| Compound | Symmetry | System | Functional | Remark | CBM effective mass [m_e] | measured |
|---|---|---|---|---|---|---|
| ScSI | Pmmn | - | r2SCAN+D4 | - | 1.96 | - |
| cubic ZnS | - | biaxially strained by +3% in the (001) plane | PBEsol | - | 0.16 | unstrained ZnS (zincblende, F-43m): electron mass = 0.34 m_e (average mass at zone centre) |
| K2ZnO2 | Ibam | - | r2SCAN+rVV10 | - | 0.39 | - |
| Li4CuCl5 | I4/mmm | - | r2SCAN+rVV10 | - | 0.61 | - |
| MgZnSSe | P3m1 | - | MS2 | - | 0.20 | - |
| AlB2N2P | I-4m2 | biaxially strained by +2.4% in the (001) plane | r2SCAN | - | 0.36 | - |
| rutile GeO2 | - | pressurized to 8 GPa | PBE | - | 0.23 | - |
| ScAl2N3 | P3m1 | +1% [0001] uniaxial strain | PBE+D2 | - | 1.18 | - |
| AgPN2 | I-42d | - | PBE | - | 0.43 | - |
| ScGa2AlN4 | P-42m | - | PBE+SOC | - | 0.27 | - |
| NaLi2As | Fm-3m | - | PBEsol | - | 0.29 | - |
| Ga2TeSe | P63mc | 2D sheet, 3 layers thick | r2SCAN+D3(BJ) | doubtful | 0.16 | - |
| CsK2Au3Bi2 | R-3m | - | r2SCAN+rVV10 | - | 0.21 | - |
| Hf3ZrO8 | I-42m | uniaxially strained by -3% along [001], zero transverse strain | PW91 | - | 0.76 | - |
| K2CdCl4 | I4/mmm | - | WC | - | 0.51 | - |
| ZnGeN2 | R-3m | - | GLLB-SC | - | 0.34 | - |